Calculated properties

According to HSE06, LaGa2Si2 [P-3m1] has a density of states within about 0.4 eV of the Fermi level of 0.281 states/eV per atom.
At the MVS level, CdZnPt₈Co₂ [I4/mmm] (at 10 GPa) shows a density of states within about 0.4 eV of the Fermi level of 0.617 states/eV per atom, a spin polarisation near the Fermi level of -46.55 % and a largest spin moment on one atom of 2.220 μB.
According to r²SCAN+SOC, Zn₂Au₄YLa₅ [I4mm] has a density of states within about 0.4 eV of the Fermi level of 0.787 states/eV per atom.
At the rev-vdW-DF2 level, Al₅Ga₃N₇As [Cm] shows a density of states within about 0.4 eV of the Fermi level of 0.032 states/eV per atom.
According to GGA-PBEsol, Bi₃Sn₂Au₆Sb [Amm2] (+1.6% [001] uniaxial strain) has a density of states within about 0.4 eV of the Fermi level of 0.431 states/eV per atom, an energy relative to the unstrained cell of 2.670 meV/atom and a uniaxial stress, positive in tension of 2.081 GPa.
At the rev-vdW-DF2 level, Va_Te (q = 0) (site 2 of 8) in Mo₂TiWTe₈ [P1] (24-atom supercell) shows a density of states within about 0.4 eV of the Fermi level of 0.229 states/eV per atom.
According to r²SCAN+rVV10, LaI₂ (lanthanum diiodide) [Cm] has a density of states within about 0.4 eV of the Fermi level of 0.836 states/eV per atom.
According to HSE06+D3(BJ), Va_Te (q = 0) (site 3 of 5) in In₂Sb₂SeTe₅ [Cm] (30-atom supercell) has a density of states within about 0.4 eV of the Fermi level of 0.092 states/eV per atom.
According to HSEsol, NiPd₄Co₃ [P-6m2] has a density of states within about 0.4 eV of the Fermi level of 0.412 states/eV per atom, a spin polarisation near the Fermi level of -47.21 % and a largest spin moment on one atom of 2.353 μB.
According to HSE06, Ag₃AuMg [C2/c] has a density of states within about 0.4 eV of the Fermi level of 0.235 states/eV per atom.
At the GGA-PBEsol level, Fe₂As₂O₇ [C2/m] (lattice fixed to that of Fe₂P₂O₇) shows a density of states within about 0.4 eV of the Fermi level of 0.539 states/eV per atom, a spin polarisation near the Fermi level of -98.17 % and a largest spin moment on one atom of 3.432 μB.
At the r²SCAN level, WMo4Ni [P-1] shows a density of states within about 0.4 eV of the Fermi level of 0.983 states/eV per atom, a shear modulus (Hill average) of 91.24 GPa, a Young's modulus (Hill average) of 245.3 GPa, a Poisson's ratio (Hill average) of 0.344, a longitudinal speed of sound in a polycrystal of 5.760 km/s and a transverse speed of sound in a polycrystal of 2.808 km/s.
According to r²SCAN+SOC, Ru_Ag (q = 0) (next to 8 Ag and 4 Ru) in Ag₂RuV [P4/nmm] (32-atom supercell) has a density of states within about 0.4 eV of the Fermi level of 0.566 states/eV per atom.
At the r²SCAN+D3(BJ) level, Sr_Ca in In₃RhCa₂ [R-3m] (sublattice concentration 1/8) shows a density of states within about 0.4 eV of the Fermi level of 0.482 states/eV per atom.
At the GGA-PBEsol level, CuDyOSe [P4/nmm] shows a density of states within about 0.4 eV of the Fermi level of 1.592 states/eV per atom, a spin polarisation near the Fermi level of -93.44 % and a largest spin moment on one atom of 4.754 μB.
At the r²SCAN+rVV10 level, ordered VS₀.₅Se₁.₅ [Pmn2₁] (under biaxial strain of +3% in the (001) plane) (remark: doubtful: the average over energy may be far from the value at the Fermi level itself, and can even change the other way) shows a density of states within about 0.4 eV of the Fermi level of 0.505 states/eV per atom.
According to r²SCAN+rVV10, Au₃Pt [Pmm2] has a density of states within about 0.4 eV of the Fermi level of 0.404 states/eV per atom.
According to r²SCAN, CrRu [Pm-3m] has a density of states within about 0.4 eV of the Fermi level of 1.267 states/eV per atom, a spin polarisation near the Fermi level of 84.47 % and a largest spin moment on one atom of 2.608 μB.
At the GGA-PBEsol level, Bi₂SnCd [I-42d] shows a density of states within about 0.4 eV of the Fermi level of 0.195 states/eV per atom.
At the LDA level, S_Se (next to 4 Cr) in Cr₅MgSe₈ [I-4m2] (sublattice concentration 1/16) shows a density of states within about 0.4 eV of the Fermi level of 0.318 states/eV per atom, a spin polarisation near the Fermi level of 97.37 %, a net spin moment of the cell of 32 μB and a largest spin moment on one atom of 3.612 μB.
At the HSE06 level, SrRhNiBiSb [P4/nmm] (1 + 1 superlattice) shows a density of states within about 0.4 eV of the Fermi level of 0.484 states/eV per atom.
According to vdW-DF-cx, Mn₂TaS₆ [C2/m] (in the ferromagnetic phase) has a density of states within about 0.4 eV of the Fermi level of 0.421 states/eV per atom, a spin polarisation near the Fermi level of -61.03 % and a largest spin moment on one atom of 2.624 μB.
According to r²SCAN+SOC, RhPdCaGe₂ [I-4m2] has a density of states within about 0.4 eV of the Fermi level of 0.509 states/eV per atom.
At the HSE06 level, Va_Zn (q = 0) (next to 4 Ir and 6 Zn) in Zn₈Ir₄Ca [I4/mmm] (26-atom supercell) shows a density of states within about 0.4 eV of the Fermi level of 0.300 states/eV per atom.
At the GGA-PBEsol level, In₂ZnCu₃Hf₃Mg₃ [Imm2] shows a density of states within about 0.4 eV of the Fermi level of 0.337 states/eV per atom, a shear modulus (Hill average) of 42.28 GPa, a Young's modulus (Hill average) of 110.7 GPa, a highest zone-centre vibration of the computed cell of 268.1 cm⁻¹, an energy of mixing from MgHfCuZn and MgHfCuIn in the F-43m structure of -7.053 meV/atom and a Poisson's ratio (Hill average) of 0.309.
At the GGA-PBEsol level, AlIr₂ZrY [F222] shows a density of states within about 0.4 eV of the Fermi level of 0.697 states/eV per atom.
At the HSEsol level, In₂Pd₉La [P4/mmm] shows a density of states within about 0.4 eV of the Fermi level of 0.392 states/eV per atom.
At the HSE06 level, Y_V in D022 vanadium trialuminide [I4/mmm] (sublattice concentration 1/9) shows a density of states within about 0.4 eV of the Fermi level of 0.200 states/eV per atom.
According to r²SCAN, rock-salt CdTe [Fm-3m] has a density of states within about 0.4 eV of the Fermi level of 0.414 states/eV per atom.
According to HISS, Al₄RhIr₂Ti [R-3m] (remark: not the ground state; doubtful: the run may have ended in a false, metastable or unconverged electronic or spin state) has a density of states within about 0.4 eV of the Fermi level of 0.246 states/eV per atom, a spin polarisation near the Fermi level of 53.42 % and a largest spin moment on one atom of 1.151 μB.
At the GGA-PBEsol level, Ga₃RuSc₃Ge₂ [P31m] shows a density of states within about 0.4 eV of the Fermi level of 0.328 states/eV per atom.
At the HSE06 level, AuPdCa₂P₂ [Amm2] (remark: doubtful) shows a density of states within about 0.4 eV of the Fermi level of 0.174 states/eV per atom.